Calculated properties

Within r2SCAN, Zr2CuLi3S6 in C2/m, no. 12 is found to have a unit cell volume of 424.6 Å³ and a number of atoms in the cell of 24.

Within r2SCAN, Ga3IrNb2 in R-3m, no. 166 is found to have a unit cell volume (hexagonal axes, 18 atoms) of 277.2 Å³ and a volume per atom of 15.40 Å³.

Within r2SCAN+rVV10, LaNaTe2 in R-3m, no. 166 is found to have a unit cell volume (hexagonal axes) of 409.9 Å³ and a number of formula units Z of 3.

Within PET-MAD-S 1.6 (machine-learned potential), rutile-type silica is found to have a unit cell volume (Z = 2) of 46.75 Å³.